crystal	symmetry	functional	result
ScAl2GaO6	#146	DFT-PBEsol	volume of the conventional unit cell (hexagonal axes) 286.2 Å³; number of formula units Z 3; volume per atom 9.539 Å³
Mg3RuPd2Sn3	#189	DFT-PBEsol	volume of the conventional unit cell (9 atoms) 164.6 Å³; volume per atom 18.29 Å³
SiGe	P3m1	GFN1-xTB (tight binding)	volume of the conventional unit cell (8 atoms) 185.3 Å³; volume per atom 23.16 Å³
MgNi3B	#221	DFT-r2SCAN	volume of the conventional unit cell (5 atoms) 56.00 Å³